Task: estimate the r²SCAN and HSE06 result for K2RhF6 (P-3m1).
Answer: electronic permittivity 2.35, ionic permittivity 4.02, refractive index 1.53, birefringence 0.030, reflectance below the gap 0.044 and electronic polarisability 9.66 Å³ per formula unit

Task: estimate the r2SCAN result for Ba1 Bi3 Pd5 (Cmcm, orthorhombic).
Answer: states at the Fermi level per eV per atom of its element (Ba 5d) 0.41, states at the Fermi level per eV per atom of its element (Pd 4d) 0.30, states at the Fermi level per eV per atom of its element (Bi 6s) 0.042 and states at the Fermi level per eV per atom of its element (Bi 6p) 0.51

Task: estimate the r2SCAN result for Co1 I1 In2 O8 (Cmmm, orthorhombic).
Answer: mean Bader charge (Co) 1.71 e, mean Bader charge (In) 2.05 e, mean Bader charge (I) 3.66 e and mean Bader charge (O) -1.18 e

Q: What does r2SCAN give for Ru5 Si1 V4 (P4/mmm, tetragonal)?
A: The net magnetic moment is 0.33 μB/atom.

Task: estimate the r2SCAN result for LaAgZnAs2 (P3m1).
Answer: highest phonon frequency 204 cm-1 and highest longitudinal phonon frequency at gamma 201 cm-1

Q: What does r²SCAN+rVV10 give for amorphous Si$_{0.71}$Al$_{0.29}$O$_{1.855}$ (remark: a learned potential made the glass)?
A: The mean Born charge (Al) is 2.68 e, the mean Born charge (O) is -1.63 e and the mean Born charge (Si) is 3.18 e.

Q: What does r2SCAN give for Al3 La1 Pt1 (I4mm, tetragonal)?
A: The bulk modulus is 98 GPa.

Q: What does r²SCAN+rVV10 with HSE06 band edges give for $\mathrm{N_{Te}}$ in La2 Mg1 Te5 Zn1 (Cmc2$_{1}$, orthorhombic) (4a site (0, 0.29, 0.02), most favorable growth conditions for the defect) (remark: further charges may be stable)?
A: The formation energy with Fermi level at valence band top (charge +1) is 2.45 eV and the formation energy with Fermi level at valence band top (charge -1) is 2.59 eV.

Q: What does r2SCAN give for Ba1 O11 P4 (P2$_{1}$/c, monoclinic)?
A: The mean phonon frequency (Ba) is 99 cm-1, the mean phonon frequency (P) is 632 cm-1 and the mean phonon frequency (O) is 520 cm-1.

Task: estimate the revPBE+D3 result for chromium tetraphosphide (C2/c, monoclinic).
Answer: net magnetic moment 0.00 μB/atom

Q: What does HSE06 give for Bi1 O6 Rb3 Sr2 (C2/m, monoclinic)?
A: The theoretical band gap is 3.01 eV.

Q: What does r2SCAN give for Mn4 Ru1 Ta5 (P4/mmm, tetragonal)?
A: The mean Bader charge (Ta) is 0.83 e, the mean Bader charge (Mn) is -0.72 e and the mean Bader charge (Ru) is -1.27 e.

Measurements on Ag3AsO4 (P-43n) find a density of 6.657 g/cm³ (298 K).
Task: estimate the r2SCAN result for silver(I) arsenate (P$\bar{4}$3n, cubic).
Answer: energy above hull 9 meV/atom, cohesive energy 3.60 eV/atom and density 6.64 g/cm³

Q: What does r2SCAN give for Ga2 Pd1 Sr1 (Cmcm, orthorhombic)?
A: The bulk modulus is 57 GPa.

Task: estimate the r²SCAN+rVV10 result for Fd-3m Si(110) on C2/c SnNb2O6(100).
Answer: work of separation 0.747 J/m², shortest distance across 2.70 Å and interface dipole 0.141 eV

Task: estimate the TASK result for $\mathrm{As_{Se}}$ (site 2 of 2) in ordered WSe$_{0.5}$Te$_{1.5}$ (Cm, monoclinic) (1 out of 4).
Answer: theoretical widest gap near the Fermi level 0.683 eV and theoretical gap between filled and empty levels 0.000 eV

Task: estimate the a model fitted to full electron-phonon transport (PBEsol, on bands fitted to HSE06's, with spin-orbit coupling) result for chalcopyrite BeGeN$_{2}$ (carriers: holes).
Answer: best power factor with holes, as a mean over directions, by a model fitted to full matrix elements 48 μW/(cm K²)

Q: What does r2SCAN give for Ba12 O19 V4 (P4/m, tetragonal)?
A: The shear modulus is 35 GPa and the Young's modulus is 91 GPa.

Q: What does r²SCAN+rVV10 give for amorphous Al$_{0.76}$Si$_{0.24}$O$_{x}$N$_{y}$ (N/(N+O) = 0.37) (remark: a learned potential made the glass)?
A: The density is 3.062 g/cm³, the Young's modulus is 183.270 GPa, the mean coordination of the cations is 4.283, the mean bond length is 1.809 Å and the formation energy is -2.403 eV/atom.

Task: estimate the r2SCAN result for Zr7Te (Fm-3m).
Answer: reflectance (450 nm) 57 %, reflectance (550 nm) 54 %, reflectance (633 nm) 57 % and reflectance (650 nm) 58 %

Q: What does r2SCAN give for Au1 Ga1 Ti1 (Immm, orthorhombic)?
A: The field gradient Vzz (Ti) is -4.68 ×10²¹ V/m², the field gradient's asymmetry (Ti) is 0.12, the quadrupole coupling size (Ti) is 27.9 MHz, the highest NQR line (Ti) is 5.98 MHz, the field gradient Vzz (Ga) is 8.60 ×10²¹ V/m² and the field gradient's asymmetry (Ga) is 0.42.

Q: What does r²SCAN+rVV10 give for Ce1 Rb2 S4 Sr1 (P2/m, monoclinic)?
A: The energy above hull is 8 meV/atom, the cohesive energy is 4.51 eV/atom and the density is 3.72 g/cm³.

Task: estimate the r²SCAN+rVV10 result for C2/m TiO(001) on R-3m Ba2PCl(0001) (remark: this method failed a lab check: work of separation).
Answer: work of separation 0.849 J/m²

Task: estimate the r2SCAN result for HfTi3In3 (P63/m).
Answer: net magnetic moment 0.00 μB/atom

Task: estimate the r2SCAN result for KHoP4O12 (C2/c).
Answer: mean Bader charge (K) 0.90 e, mean Bader charge (Ho) 2.38 e, mean Bader charge (P) 3.88 e and mean Bader charge (O) -1.57 e

Q: What does rVV10 give for a 2D form of Hf2 Se10 V1 Zr2 (C2/m, monoclinic) (2 monolayers)?
A: The net magnetic moment is 0.08 μB/atom.

Task: estimate the DD-RSH-CAM result for ordered Li$_{4}$Sn$_{0.5}$Ge$_{0.5}$O$_{4}$ (Amm2, orthorhombic) (+4.5% [010]/[001] shear strain).
Answer: onset of strong absorption (10 per μm) 7.431 eV, reflectance at 589 nm 5.289 %, refractive index at 589 nm 1.597, extinction coefficient at 589 nm 0.000, refractive index at 193 nm 1.778 and extinction coefficient at 193 nm 0.000

Q: What does Boltzmann equation in the hybrid HSE06 give for B1 Mo1 O3 (R$\bar{3}$c, rhombohedral) (temperature: 300)?
A: The mean width of the phonons, as a share of their frequency, at 300 K by the Boltzmann equation in HSE06 is 0.61 % and the share of the lattice thermal conductivity that is tunnelling between modes at 300 K by the Boltzmann equation in HSE06 is 0.87 %.

Q: What does r2SCAN give for Au1 Ga2 Mg1 Sr1 (Imm2, orthorhombic)?
A: The unscreened plasma energy of free electrons is 5.12 eV, the least unscreened plasma energy over polarisations is 4.63 eV, the lowest plasmon is 11.81 eV, the sunlight absorbed by an opaque piece is 40 %, the daylight through a 10 nm film is 17 % and the width of hyperbolic range is 0.00 eV.

Task: estimate the r2SCAN result for an isolated Al solute atom in Ba2 Nb5 O9 (P4/mmm, tetragonal) (remark: it replaces Nb; with a chemical potential of -0.64 eV for the replaced atom).
Answer: heat of solution from its element -1.00 eV

Task: estimate the r2SCAN result for PoTeSe4 (C2) (remark: doubtful: it includes the strain energy of another functional's geometry).
Answer: formation energy -0.02 eV/atom

Task: estimate the r2SCAN result for cubic perovskite SrNbO$_{3}$ ((001)-plane biaxial strain: -1%).
Answer: density of states within about 0.2 eV of the Fermi level 0.239 states/eV per atom, energy relative to the unstrained cell 3.400 meV/atom and mean in-plane stress, positive in tension -4.091 GPa